Simulation summary

Calculations on Bi1 Ga1 O3 [R3c] with r2SCAN+rVV10 yield a unit cell volume (hexagonal axes) of 359.7 Å³ and a number of formula units Z of 6.
With PET-OMAD-S (machine-learned potential), we obtain for ordered Cd₀.₅Hg₀.₅Se₀.₅Te₀.₅ [P3m1] a unit cell volume (4 atoms) of 125.5 Å³ and a volume per atom of 31.37 Å³.